Computed values

compound	system	functional	remark	average linear CTE at 300 K [ppm/°C]	Grüneisen parameter at 300 K
γ-MgH$_{2}$	starting space group Pbcn	r2SCAN	doubtful	6.671	0.544